Calculated properties

Q: What does PET-MAD-S 1.6 (machine-learned potential) give for CaAl2Ge2 (C2/m)?
A: The volume of the conventional unit cell is 215.6 Å³, the number of atoms in the cell is 10 and the volume per atom is 21.56 Å³.

Task: estimate the r²SCAN result for Ga3In2Sb5 (R3m, #160).
Answer: unit cell volume (hexagonal axes) 942.5 Å³, number of formula units Z 3 and volume per atom 31.42 Å³

Task: estimate the HSEsol result for LiSc2In (Cmcm).
Answer: cell volume (16 atoms) 335.6 Å³ and volume per atom 20.97 Å³

Q: What does r2SCAN+SOC give for SnRh5 (Cmmm, #65)?
A: The unit-cell volume (12 atoms) is 175.6 Å³.

Task: estimate the r²SCAN result for Na2CsSbSe4 (I-42m, #121).
Answer: unit cell volume 542.1 Å³, number of atoms in the cell 16 and volume per atom 33.88 Å³

Task: estimate the PBE result for TaB (I41/amd).
Answer: volume of the unit cell 181.8 Å³ and number of formula units Z 8

Task: estimate the SevenNet-0 (machine-learned potential) result for CaBaO2 (P4/mmm, #123).
Answer: volume of the unit cell 74.68 Å³ and number of formula units Z 1

Q: What does r²SCAN give for bismuth oxide (Pnma, #62)?
A: The unit cell volume (20 atoms) is 306.4 Å³.

Q: What does PBE give for BiAu2SbSe4 (Cc, #9)?
A: The unit-cell volume is 1028 Å³ and the number of formula units Z is 4.

Q: What does r2SCAN+rVV10 give for double perovskite AgBa2IO6?
A: The volume of the unit cell (Z = 4) is 597.2 Å³.

Task: estimate the r2SCAN+U result for titanium(III) oxide (I-42d, #122).
Answer: cell volume 223.4 Å³, number of atoms in the cell 20 and volume per atom 11.17 Å³

Task: estimate the revPBE+D3 result for Cd2RbCsF6 (Fm-3m, #225).
Answer: volume of the conventional unit cell 763.9 Å³ and number of formula units Z 4

Q: What does PET-MAD-S 1.6 (machine-learned potential) give for cubic PbTiO3 (Pm-3m)?
A: The volume of the conventional unit cell (5 atoms) is 60.89 Å³.

Task: estimate the PBE result for magnesium sulfide (P63mc, #186).
Answer: volume of the conventional unit cell 277.0 Å³, number of atoms in the cell 12 and volume per atom 23.09 Å³

Q: What does PBEsol give for Pb3ZnSe2Te2 (Amm2)?
A: The unit cell volume is 479.9 Å³ and the number of atoms in the cell is 16.

Task: estimate the MEAM (force field) result for CuNi (Pmmn, #59).
Answer: cell volume V 45.44 Å³ and number of formula units Z 2

Q: What does PBE give for ZrTaF6 (I4/mmm)?
A: The volume of the conventional unit cell (16 atoms) is 289.1 Å³.

Task: estimate the r2SCAN+rVV10 result for Rb2Ag2ZrSe3S (P1).
Answer: unit cell volume (Z = 1) 259.5 Å³

Task: estimate the r2SCAN+rVV10 result for Hf12CsSb4Te4 (Cmmm, #65).
Answer: volume of the conventional unit cell (42 atoms) 1099 Å³

Task: estimate the SevenNet-0 (machine-learned potential) result for AlSr2BaO (P4/mmm, #123).
Answer: unit-cell volume 150.2 Å³ and number of atoms in the cell 5

Q: What does r²SCAN give for Sr3H5Cl (Cmcm, #63)?
A: The conventional cell volume is 612.0 Å³ and the number of atoms in the cell is 36.

Task: estimate the MACE-MPA-0+D3(BJ) (machine-learned potential) result for LiF (Fm-3m).
Answer: unit-cell volume 65.60 Å³, number of atoms in the cell 8 and volume per atom 8.200 Å³

Q: What does PBEsol give for GaAlP2 (P-4m2)?
A: The unit cell volume is 81.16 Å³, the number of formula units Z is 1 and the volume per atom is 20.29 Å³.

Task: estimate the r²SCAN result for Nb2ZrC2 (Immm, #71).
Answer: conventional cell volume 141.6 Å³ and number of formula units Z 2